| crystal | symmetry | expt. | method | remark | result |
|---|---|---|---|---|---|
| V3MnCu2S8 | R3m, #160 | - | r2SCAN+rVV10 | - | theoretical density 4.16 g cm⁻³; crystal binding energy relative to isolated atoms 4.63 eV/atom; total DOS at the Fermi energy 0.317 per eV per atom |
| amorphous Ta40Si36Sc24 oxide | - | - | a learned potential | - | mass per unit volume 4.761 g cm⁻³; atom density 69.781 atoms/nm³; average cation coordination number 5.025 |
| Ir4Nd3Ge13 | Pm-3n, #223 | - | r2SCAN meta-GGA | - | theoretical density 9.49 g cm⁻³ |
| hexagonal Laves phase Be2W | - | density = 10.744 g/cm³ (X-ray density) | DFT (PBEsol) | - | theoretical density 10.87 g cm⁻³; decomposition energy (negative if stable) -91 meV/atom; total DOS at the Fermi energy 0.33 per eV per atom |
| amorphous Si56Al44 oxide | - | - | r2SCAN+rVV10 | a learned potential made the glass | mass per unit volume 2.53 g cm⁻³ |
| YCsTe4 | P4/mcc, #124 | - | r2SCAN+rVV10 | - | theoretical density 5.69 g cm⁻³; crystal binding energy relative to isolated atoms 3.61 eV/atom |
| Nb3Bi | Pm-3n | - | r2SCAN+rVV10 | - | theoretical density 10.65 g cm⁻³; decomposition energy (negative if stable) -30 meV/atom; crystal binding energy relative to isolated atoms 5.79 eV/atom; total DOS at the Fermi energy 0.31 per eV per atom |
| CuNaO | I4/mmm, #139 | - | r2SCAN meta-GGA | - | theoretical density 3.84 g cm⁻³; decomposition energy (negative if stable) -49 meV/atom; crystal binding energy relative to isolated atoms 3.71 eV/atom |
| CrCa2F6 | P42/mnm, #136 | - | r2SCAN+U | - | theoretical density 3.10 g cm⁻³ |
| NiZr7Te14 | P-3 | - | r2SCAN meta-GGA | - | theoretical density 6.34 g cm⁻³; crystal binding energy relative to isolated atoms 4.45 eV/atom; total DOS at the Fermi energy 0.37 per eV per atom |
| Zn3RhAs3 | R-3, #148 | - | r2SCAN+rVV10 | - | theoretical density 7.52 g cm⁻³; decomposition energy (negative if stable) 327 meV/atom; crystal binding energy relative to isolated atoms 2.89 eV/atom; total DOS at the Fermi energy 0.38 per eV per atom |
| amorphous In79Ga21 oxide | - | - | r2SCAN+rVV10 | a learned potential made the glass | mass per unit volume 6.68 g cm⁻³ |
| Ni2Sc3Si7 | Cmmm, #65 | - | DFT (PBEsol) | - | theoretical density 4.22 g cm⁻³; decomposition energy (negative if stable) 55 meV/atom; total DOS at the Fermi energy 0.30 per eV per atom |
| AgPt3Sr2Sb4 | P-4m2, #115 | - | r2SCAN meta-GGA | - | theoretical density 9.42 g cm⁻³ |
| Au3Li2NaC6 | R32, #155 | - | r2SCAN meta-GGA | - | theoretical density 5.487 g cm⁻³; mean NN distance 1.710 Å; lattice constant a 6.872 Å; cell length c 15.54 Å; average distance between Li and its 6 nearest neighbours 2.282 Å; average distance between Na and its 6 nearest neighbours 2.587 Å |
| Mg3B5C | P-6m2, #187 | - | DFT (PBEsol) | - | theoretical density 2.82 g cm⁻³; decomposition energy (negative if stable) 48 meV/atom; total DOS at the Fermi energy 0.18 per eV per atom |
| amorphous Si54Mg40Ti6 oxynitride with 25% N | - | - | a learned potential | - | mass per unit volume 2.787 g cm⁻³; atom density 81.615 atoms/nm³; average cation coordination number 4.369 |
| La2Cu4AgSn3 | P-4m2 | - | r2SCAN meta-GGA | - | theoretical density 7.88 g cm⁻³ |
| RuCaSb2Te6 | P-1, #2 | - | r2SCAN meta-GGA | - | theoretical density 5.77 g cm⁻³; decomposition energy (negative if stable) 251 meV/atom; crystal binding energy relative to isolated atoms 3.03 eV/atom |
| YFeInGaN4 | P1 | - | r2SCAN meta-GGA | - | theoretical density 6.08 g cm⁻³; decomposition energy (negative if stable) 82 meV/atom; crystal binding energy relative to isolated atoms 4.78 eV/atom; total DOS at the Fermi energy 0.06 per eV per atom |
| NiFeCaP2 | I-4m2, #119 | - | r2SCAN meta-GGA | - | theoretical density 4.85 g cm⁻³; decomposition energy (negative if stable) 3 meV/atom; crystal binding energy relative to isolated atoms 4.47 eV/atom; total DOS at the Fermi energy 0.36 per eV per atom |
| V2Cd3O8 | P21, #4 | - | r2SCAN meta-GGA | - | theoretical density 5.17 g cm⁻³; decomposition energy (negative if stable) 18 meV/atom; crystal binding energy relative to isolated atoms 4.73 eV/atom |
| Si5As6O25 | R3, #146 | - | r2SCAN meta-GGA | - | theoretical density 3.43 g cm⁻³; decomposition energy (negative if stable) 38 meV/atom; crystal binding energy relative to isolated atoms 5.03 eV/atom |
| NiSiBO4 | I-4, #82 | - | r2SCAN+U | - | theoretical density 3.89 g cm⁻³; decomposition energy (negative if stable) 245 meV/atom |